Computed values

Calculations on SrPbAlTaO6 in F-43m with WC yield a heat of formation of -2.71 eV atom⁻¹.
Calculations on YNi in Pm3̄m (same cell size and shape as YPt) with PBEsol yield a density of states within about 0.2 eV of the Fermi energy of 0.733 states/eV per atom, a mean Fermi velocity ⟨vF⟩ of 5.807 10⁵ m/s, a largest local spin magnetic moment μ_spin of 0.000 Bohr magnetons, a direction-averaged ωp of 5.732 eV and a ρ × λ (directional average) of 8.873 10⁻¹⁶ Ω m².
Calculations on a N substitutional on O in Sr₂Bi₂O₅ in P2₁/m (2e (0.52, 0.25, 0.75)) with r2SCAN with HSE06 band edges yield a luminescence band width at 300 K for capture of an electron by the defect with charge 0 of 0.47 eV.
With r²SCAN, we obtain for FeRh₂Zn in P4/mmm an on-site magnetic moment m_Fe of 3.43 Bohr magnetons, an on-site magnetic moment m_Rh of 0.69 Bohr magnetons and an on-site magnetic moment m_Zn of -0.03 Bohr magnetons.
Experiment gives Al2SiO5 (Pnnm) a thermal conductivity of 7.57 W/(m K) (andalusite, polycrystal, 298 K). With Boltzmann equation in r2SCAN, we obtain for andalusite (Al₂SiO₅) a r2SCAN BTE coherent share of κ_lat at 300 K of 6.75 %, a max/min LTC anisotropy at 300 K (DFT-r2SCAN + BTE) of 1.88, a minimum over directions of the lattice thermal conductivity κl at 300 K from r2SCAN Boltzmann transport of 7.91 W m⁻¹ K⁻¹, a r2SCAN BTE mode-averaged phonon linewidth normalized by frequency at 300 K of 1.71 % and an avg. lattice thermal conductivity (LTC) at 300 K with the r2SCAN meta-GGA of 11.92 W m⁻¹ K⁻¹.
Calculations on La₃AlS₆ in R3 with PBEsol yield a calculated band gap Eg of 2.12 eV.
With r²SCAN, we obtain for HfPdAu in C2/m a σ_abs/V for a small spherical nanoparticle in water at λ = 400–700 nm of 9.4 μm²/μm³ and a σ_abs/V for a small spherical nanoparticle in water at λ = 700–1350 nm of 7.8 μm²/μm³.
With r2SCAN + SOC, we obtain for YMgInS₄ in Imma (remark: The undoped crystal's own electrons and holes change the coefficient by 10 μV/K or more up to 10¹⁸ per cm³ at 900 K, and the second set's often at heavier doping and lower temperature too. Those values hang on the gap, and on giving electrons and holes the same relaxation time. r2SCAN usually makes a gap too narrow. HSE06 gives these bands a gap of 1.69 eV) a Seebeck coefficient at zero doping and T = 600 K of -701 uV/K and a Seebeck coefficient at zero doping and T = 900 K of -466 uV/K.